Simulation summary

DFT-r2SCAN gives Na2Lu3Te4O12I3 (P2/c, No. 13) an average Bader volume per Na atom of 9.1 Å^3, an average Bader volume per Lu atom of 12.0 Å^3, an average Bader volume per Te atom of 18.5 Å^3, an average Bader volume per I atom of 42.1 Å^3 and an average Bader volume per O atom of 14.3 Å^3. Measurements on FeLaSrO4 (K2NiF4 type, I4/mmm) find a Néel temperature of 380 K. DFT-r2SCAN predicts that FeLaSrO4 (I4mm, No. 107) has a Neel temperature of 378 K, a mean-field transition temperature TMF of 857 K, a paramagnetic Curie temperature θp of -782 K, a spin wave (SW) bandwidth WSW of 98 meV and a spin-wave velocity vsw (maximum) of 41 km/s. r2SCAN with HSE06 band edges predicts that an Al substitutional on Sn in kesterite-type copper magnesium tin selenide (in the growth that favours it most) has an E_form (EF at midgap) of 0.40 eV. r2SCAN+rVV10 predicts that NbRbFr2Te4 (I-42m, No. 121) has an energy above the ground-state hull of 13 meV/atom, a density of 5.05 g/cm^3 and a heat of formation with spin-orbit effects included of -0.939 eV per atom. r2SCAN+rVV10 with HSE06 band edges predicts that P-3m1 CaMg2N2(0001) on C2/c Nb2O5(001) has a valence band step from Nb2O5 to CaMg2N2 of 2.71 eV and a conduction band step from Nb2O5 to CaMg2N2 of 1.91 eV. r2SCAN+rVV10 gives AlTlRb2Sb2 (Ibam, No. 72) an energy above the ground-state hull of 30 meV/atom, a cohesive energy of 2.65 eV per atom, a density of 4.99 g/cm^3 and a heat of formation with spin-orbit effects included of -0.419 eV per atom. r2SCAN+rVV10 shifted to the HSE06 gap predicts that K2SnI2Br2 (C2/m) has a RI (long-wavelength limit) of 2.04, a high-frequency dielectric constant of 4.17, a n(589 nm) of 2.17, a birefringence Δn at long wavelengths of 0.125, a birefringence Δn at 589 nm of 0.196 and an Abbe's number of 9.3. r2SCAN+U predicts that GaPdNiF6 (C2/c, No. 15) (at 300 K) has a lattice thermal conductivity κL of 3.1 W/(m K), a phonon thermal conductivity of the isotopically pure crystal of 3.1 W/(m K), a phonon thermal conductivity κph in grains of size 100 nm of 2.4 W/(m K), a phonon thermal diffusivity of 1.2 mm²/s, a constant-volume volumetric heat capacity ρc_v of 2.63 MJ/(m³ K) and a heat-capacity-weighted anharmonic linewidth (% of frequency) of 2.3. DFT-r2SCAN gives Na6W6O25Se2 (C2, No. 5) an average Bader volume per Na atom of 8.8 Å^3, an average Bader volume per W atom of 9.1 Å^3, an average Bader volume per Se atom of 14.9 Å^3 and an average Bader volume per O atom of 15.0 Å^3. r2SCAN+rVV10 predicts that DySm2Li3Te6 (C2/m, No. 12) has a shortest Li–Te bond length of 3.02 angstrom, a shortest Dy–Te bond length of 3.07 angstrom and a shortest Sm–Te bond length of 3.12 angstrom. r2SCAN+rVV10 gives Fm-3m ErSb(100) on Fm-3m TiN(100) a work of separation W_sep of 1.19 J/m^2, a shortest nearest-neighbour distance across the interface of 2.57 angstrom and a work function difference (ErSb minus TiN) of 1.34 eV. DFT-r2SCAN predicts that CuTi4O2 (Cmcm, No. 63) has a shortest Ti–O bond length of 2.05 angstrom and a shortest Ti–Cu bond length of 2.49 angstrom. DFT-r2SCAN predicts that La2O4 (C2/m, No. 12) has a pressure derivative of the highest mode frequency of 4.0 cm-1/GPa, a Gruneisen parameter of the highest phonon mode of 0.58, a minimum mode Grüneisen parameter for frequencies at or above 50 cm-1 of 0.58 and a bulk modulus B of 127 GPa. DFT (LDA) gives Hf3Te4 (C2/m, No. 12) a bulk modulus K of 78 GPa. r2SCAN+U gives NiFe2V3(PO4)6 (P1) an energy separation between the spin-up and spin-down valence band maxima of 0.47 eV and an opposite-spin conduction band edge above the CBM of 0.00 eV. DFT-r2SCAN gives In2SrBa4 (R-3m, No. 166) a bulk resistivity times mean free path along the axis where the product is largest of 49.1 ×10⁻¹⁶ Ω m² and a degree of spin polarization of the current of 32 %.